DFT results

Pt2TiSn in Cmcm, #63 by r²SCAN → density of states at the Fermi level 0.47 per eV per atom
ZrAuGa in P-6m2 by r²SCAN → CIELAB lightness L* 80, a* -5, CIELAB b* 5, chroma in the CIE L*a*b* colour space 7
Sr2IrPt3Ge4 in P-4m2, #115 by r²SCAN → spectral width of the indefinite-permittivity range 0.06 eV, interband ε2 averaged over 800–2500 nm 38
BaPd4In6 in I-42m, #121 by r²SCAN → imaginary part of the dielectric constant due to interband transitions at 0.5 eV 39, imaginary part of the dielectric constant due to interband transitions at 0.75 eV 26, imaginary part of the dielectric constant due to interband transitions at 1 eV 22, imaginary part of the dielectric constant due to interband transitions at 1.25 eV 37, imaginary part of the dielectric constant due to interband transitions at 1.5 eV 28, imaginary part of the dielectric constant due to interband transitions at 2 eV 28